a-(Al2O3)0.551(Li2O)0.318(SiO2)0.131 by r2SCAN+rVV10 (remark: a learned potential made the glass) -> harmonic specific heat at 500 K 1.16 J g⁻¹ K⁻¹, harmonic specific heat at 600 K 1.22 J g⁻¹ K⁻¹
a-Ge6Te77S17 (at.%) by r2SCAN+rVV10 (remark: a learned potential made the glass; the alloy has partly unmixed) -> harmonic specific heat at 500 K 0.227 J g⁻¹ K⁻¹, harmonic specific heat at 600 K 0.228 J g⁻¹ K⁻¹
a-Ge35Te30S35 (at.%) by r2SCAN+rVV10 (remark: a learned potential made the glass) -> harmonic specific heat at 100 K 0.212 J g⁻¹ K⁻¹, harmonic specific heat at 150 K 0.258 J g⁻¹ K⁻¹, harmonic specific heat at 200 K 0.284 J g⁻¹ K⁻¹, harmonic specific heat at 250 K 0.299 J g⁻¹ K⁻¹, harmonic specific heat at room temperature 0.308 J g⁻¹ K⁻¹, harmonic specific heat at 400 K 0.318 J g⁻¹ K⁻¹
a-(Ta2O5)0.65(Sc2O3)0.35 by r2SCAN+rVV10 (remark: a learned potential made the glass) -> harmonic specific heat at 100 K 0.142 J g⁻¹ K⁻¹, harmonic specific heat at 150 K 0.216 J g⁻¹ K⁻¹, harmonic specific heat at 200 K 0.273 J g⁻¹ K⁻¹, harmonic specific heat at 250 K 0.315 J g⁻¹ K⁻¹, harmonic specific heat at room temperature 0.347 J g⁻¹ K⁻¹, harmonic specific heat at 400 K 0.389 J g⁻¹ K⁻¹
a-(SiO2)0.671(B2O3)0.22(ZrO2)0.11 by r2SCAN+rVV10 (remark: a learned potential made the glass) -> harmonic specific heat at 100 K 0.274 J g⁻¹ K⁻¹, harmonic specific heat at 150 K 0.411 J g⁻¹ K⁻¹, harmonic specific heat at 200 K 0.529 J g⁻¹ K⁻¹, harmonic specific heat at 250 K 0.630 J g⁻¹ K⁻¹, harmonic specific heat at room temperature 0.716 J g⁻¹ K⁻¹, harmonic specific heat at 400 K 0.851 J g⁻¹ K⁻¹
a-In8Ga5Te87 (at.%) by r2SCAN+rVV10 (remark: a learned potential made the glass) -> harmonic specific heat at 100 K 0.170 J g⁻¹ K⁻¹, harmonic specific heat at 150 K 0.186 J g⁻¹ K⁻¹, harmonic specific heat at 200 K 0.192 J g⁻¹ K⁻¹, harmonic specific heat at 250 K 0.196 J g⁻¹ K⁻¹, harmonic specific heat at room temperature 0.197 J g⁻¹ K⁻¹, harmonic specific heat at 400 K 0.199 J g⁻¹ K⁻¹
a-Ge34As15Se51 (at.%) by r2SCAN+rVV10 (remark: a learned potential made the glass) -> harmonic specific heat at 500 K 0.321 J g⁻¹ K⁻¹, harmonic specific heat at 600 K 0.323 J g⁻¹ K⁻¹
a-(SnO2)0.654(Ga2O3)0.235(ZnO)0.111 by r2SCAN+rVV10 (remark: a learned potential made the glass) -> harmonic specific heat at 500 K 0.492 J g⁻¹ K⁻¹, harmonic specific heat at 600 K 0.509 J g⁻¹ K⁻¹
a-Sn15Ge20As30Te35 (at.%) by r2SCAN+rVV10 (remark: a learned potential made the glass) -> harmonic specific heat at 100 K 0.191 J g⁻¹ K⁻¹, harmonic specific heat at 150 K 0.219 J g⁻¹ K⁻¹, harmonic specific heat at 200 K 0.232 J g⁻¹ K⁻¹, harmonic specific heat at 250 K 0.238 J g⁻¹ K⁻¹, harmonic specific heat at room temperature 0.242 J g⁻¹ K⁻¹, harmonic specific heat at 400 K 0.246 J g⁻¹ K⁻¹